Computed values

r2SCAN meta-GGA predicts that Fe5 Pt1 (Cmmm, #65) has a net moment of 2.4 μB per atom.
r2SCAN shifted to the HSE06 gap gives K3 Li1 O6 Se2 (P-3m1, #164) a refractive index at long wavelengths of 1.68, an electronic permittivity of 2.83, a refractive index at 589 nm of 1.71, a birefringence at long wavelengths of 0.115, a birefringence at 589 nm of 0.124 and a Abbe number of 40.